- Cu2ZnSiSeS3 [Cm]: DFT-r2SCAN cell volume V (Z = 2) 298.2 Å³
- V2Ru3Ir3 [P-6m2]: r2SCAN+SOC cell volume V 108.8 Å³, number of atoms in the cell 8
- rhombohedral Fe₂MnNi₂ [R3̄m, no. 166]: PET-OMat-S (machine-learned potential) cell volume V (hexagonal axes) 170.7 Å³, number of formula units Z 3, volume per atom 11.38 Å³
- trigonal Cu₂Ni [P3̄m1, no. 164]: DFT-r2SCAN cell volume V 33.06 Å³, number of atoms in the cell 3
- rhombohedral Sb: B3LYP (remark: it relaxed far from the starting structure) cell volume V (hexagonal axes, 6 atoms) 452.0 Å³
- Y2CS [R-3m]: DFT-r2SCAN cell volume V (hexagonal axes, 12 atoms) 228.5 Å³
- monoclinic As₂La [P2₁/c, no. 14]: DFT-r2SCAN cell volume V (12 atoms) 305.6 Å³
- cubic AgSbSn [F4̄3m, no. 216]: DFT-r2SCAN cell volume V (Z = 4) 315.6 Å³
- rhombohedral Cd₃Se₃TeZn [R3m, no. 160]: Stillinger-Weber (force field) cell volume V (hexagonal axes) 668.9 Å³, number of atoms in the cell 24
- tetragonal Fe₆Ni₇Pt [P4/mmm, no. 123]: EAM (force field) cell volume V (14 atoms) 160.5 Å³
- CaGa6 [P4/mmm]: PET-MAD-S 1.6 (machine-learned potential) cell volume V (Z = 1) 139.3 Å³
- orthorhombic In₁₁Sr₃ [Immm, no. 71]: DFT-r2SCAN cell volume V (28 atoms) 797.2 Å³
- cubic Ga₄Mn [Im3̄m, no. 229]: HSEsol cell volume V 173.4 Å³, number of atoms in the cell 10, volume per atom 17.34 Å³
- cubic AuBiPd₂ [Fm3̄m, no. 225]: vdW-DF-cx cell volume V (Z = 4) 290.7 Å³
- La5YO9 [P3m1]: MACE-MPA-0+D3(BJ) (machine-learned potential) cell volume V (Z = 1) 235.4 Å³, volume per atom 15.69 Å³
- CdZnS2 [P-4m2]: CHGNet 0.3.0 (machine-learned potential) cell volume V (4 atoms) 92.09 Å³, volume per atom 23.02 Å³
- Y9Sc2InN12 [C2/m]: PET-OMat-S (machine-learned potential) cell volume V 674.4 Å³, number of atoms in the cell 48
- tetragonal FeMnNi₆ [P4/mmm, no. 123]: PET-OMat-S (machine-learned potential) cell volume V (8 atoms) 89.21 Å³
- Ga2Al3As4Sb [Imm2]: LAK cell volume V (20 atoms) 500.2 Å³, volume per atom 25.01 Å³
- OsB [I41md]: DFT-HSE06 cell volume V 81.79 Å³, number of formula units Z 4
- monoclinic Hf₂O₁₆SnTi₄Zr [C2, no. 5]: SevenNet-0+D3(BJ) (machine-learned potential) (remark: doubtful: it relaxed to a cell whose proportions differ from the given one's by over 8%) cell volume V 509.3 Å³, number of formula units Z 2
- HgCdZn2S4 [I-42m]: DFT-r2SCAN cell volume V (16 atoms) 358.9 Å³, volume per atom 22.43 Å³
- GeSi9 [R3m]: DFT (LDA) cell volume V (hexagonal axes) 600.7 Å³, number of formula units Z 3
- orthorhombic HgSTe₄ [Pmmn, no. 59]: DFT-PBE cell volume V (Z = 2) 398.7 Å³
- fcc In: DFT-PBE cell volume V (4 atoms) 110.3 Å³
- tetragonal Al₂Hf₃Li [P4/mmm, no. 123]: DFT-PBEsol cell volume V 111.0 Å³, number of formula units Z 1, volume per atom 18.50 Å³
- CoC [P63/mmc]: r2SCAN+rVV10 cell volume V (Z = 2) 31.72 Å³
- monoclinic Cs₂KSb₂ [C2/c, no. 15]: r2SCAN+rVV10 cell volume V (20 atoms) 954.6 Å³, volume per atom 47.73 Å³
- trigonal CNSi₂V₄ [P3̄m1, no. 164]: DFT-r2SCAN cell volume V 88.85 Å³, number of formula units Z 1
- cubic Al₃Rh [Pm3̄m, no. 221]: DFT-PBEsol cell volume V (Z = 1) 56.73 Å³
- cubic HgNi [Pm3̄m, no. 221]: rev-vdW-DF2 cell volume V (Z = 1) 30.42 Å³
- cubic AlMg₆Zn [Pm3̄, no. 200]: N12-SX cell volume V 163.3 Å³, number of atoms in the cell 8